{"formula": "CsMg4P2As", "sg": "P4/mmm", "xc": "DFT (PBEsol)", "elastic constant C13 [GPa]": 11.10, "elastic constant C33 [GPa]": 42.42, "elastic constant C44 [GPa]": 9.95, "Poisson's ratio from the Hill-averaged bulk and shear moduli": 0.235, "longitudinal sound speed in the polycrystalline material [km s⁻¹]": 4.308, "transverse elastic wave velocity in the polycrystal [km s⁻¹]": 2.534}
{"formula": "C4H8Cl2CoO2", "sg": "C2/c", "xc": "r2SCAN+rVV10", "bulk modulus B0 [GPa]": 20}
{"formula": "MoCa3O6", "sg": "R-3", "xc": "HSE12s", "conduction-band effective mass [m_0]": 1.73}
{"formula": "In2CuPd3Mn2", "sg": "R3m", "xc": "DFT (r2SCAN)", "PDOS(EF) of manganese 3d orbitals per eV per atom of Mn": 0.28, "PDOS(EF) of palladium 4d orbitals per eV per atom of Pd": 0.18, "PDOS(EF) of copper 3d orbitals per eV per atom of Cu": 0.072, "PDOS(EF) of indium 5s orbitals per eV per atom of In": 0.067, "PDOS(EF) of indium 5p orbitals per eV per atom of In": 0.43}